DFT results

Within the RPA on the bulk modulus (on r2SCAN's orbitals), MoP<sub>2</sub>Tc (space group P-6m2) is found to have a bulk modulus K calculated within the RPA of 226 GPa. Within the RPA on the bulk modulus (on r2SCAN's orbitals), GaOZr<sub>3</sub> (space group Cmcm) is found to have a bulk modulus K calculated within the RPA of 155.1 GPa. Within the RPA on the bulk modulus (on r2SCAN's orbitals), CdAlSbTe (space group R3m) is found to have a bulk modulus K calculated within the RPA of 50.7 GPa.